| formula | space group | system | method | result |
|---|---|---|---|---|
| Mg$_2$Rh$_3$Si | Cmmm | - | r²SCAN | main component V$_{zz}$ of the EFG tensor at Si -0.59 ×10²¹ V/m²; asymmetry parameter of the electric field gradient at Si 0.52 |
| Bi$_2$AlCrO$_6$ | R3 | 300 K | r2SCAN+U | lattice contribution to the thermal conductivity 4.5 W/(m K); lattice thermal conductivity κ$_{pure}$ of isotopically pure material 4.5 W/(m K); lattice thermal conductivity of a polycrystal with 100 nm grains 2.8 W/(m K); lattice thermal diffusivity 1.6 mm²/s; constant-volume heat capacity 2.80 MJ/(m³ K); heat-capacity-weighted mean anharmonic linewidth relative to frequency (%) 3.6 |
| Hf$_3$VIn$_2$C$_2$ | P3m1 | - | r²SCAN | bulk modulus K 131 GPa |
| Ba$_2$PrInSe$_5$ | Cmc2$_1$ | - | r2SCAN+rVV10 | E$_f$ -1.92 eV per atom |